Calculated properties

Formula  Symmetry  Functional  Remark  Result
KTlSr2Cl6  R3  r2SCAN+rVV10  -  distance to the convex hull 63 meV per atom; cohesive energy 3.91 eV atom⁻¹; ρ_calc 3.21 g/cm³; energy of formation including the spin-orbit interaction -2.389 eV atom⁻¹
trigonal ordered Rb1.5Li0.5CoBr4  P-3m1, No. 164  r2SCAN+U+rVV10  -  distance to the convex hull 34 meV per atom; ρ_calc 3.75 g/cm³
monoclinic K2ErBiTe4  P2/m, No. 10  r2SCAN+rVV10  4f levels left out  distance to the convex hull 4 meV per atom; ρ_calc 5.66 g/cm³; energy of formation including the spin-orbit interaction -1.143 eV atom⁻¹
orthorhombic SrGa2O4  Ama2, No. 40  r2SCAN meta-GGA  -  distance to the convex hull 28 meV per atom; cohesive energy 5.12 eV atom⁻¹; ρ_calc 4.71 g/cm³
orthorhombic La2BiCuS5  Pnma, No. 62  r2SCAN meta-GGA  -  distance to the convex hull 0.0 meV per atom; cohesive energy 4.79 eV atom⁻¹; ρ_calc 5.73 g/cm³; energy of formation including the spin-orbit interaction -1.550 eV atom⁻¹
triclinic C10H17Cl4N3V  P-1, No. 2  r2SCAN+rVV10  -  distance to the convex hull 219 meV per atom; cohesive energy 4.33 eV atom⁻¹; ρ_calc 1.60 g/cm³
orthorhombic In2(TeO3)3  Pnma, No. 62  r2SCAN meta-GGA  -  distance to the convex hull 0.0 meV per atom; cohesive energy 4.04 eV atom⁻¹; ρ_calc 6.13 g/cm³; energy of formation including the spin-orbit interaction -1.372 eV atom⁻¹
rhombohedral Cs2NaRh3F12  R-3m, No. 166  r2SCAN meta-GGA  -  distance to the convex hull 8 meV per atom; cohesive energy 3.91 eV atom⁻¹; ρ_calc 4.63 g/cm³
monoclinic HgNbBr6  C2/m, No. 12  r2SCAN+rVV10  -  distance to the convex hull 56 meV per atom; cohesive energy 2.87 eV atom⁻¹; ρ_calc 5.21 g/cm³; energy of formation including the spin-orbit interaction -0.817 eV atom⁻¹
cubic Cs2AgAsI6  Fm-3m, No. 225  r2SCAN+rVV10  -  distance to the convex hull 18 meV per atom; cohesive energy 2.53 eV atom⁻¹; ρ_calc 5.10 g/cm³; energy of formation including the spin-orbit interaction -0.868 eV atom⁻¹
monoclinic Na2VOF4  C2/c, No. 15  r2SCAN+U  -  distance to the convex hull 0.0 meV per atom; ρ_calc 3.03 g/cm³
monoclinic Li2HfS3  C2/m, No. 12  r2SCAN meta-GGA  -  distance to the convex hull 0.0 meV per atom; cohesive energy 4.80 eV atom⁻¹; ρ_calc 4.49 g/cm³; energy of formation including the spin-orbit interaction -1.737 eV atom⁻¹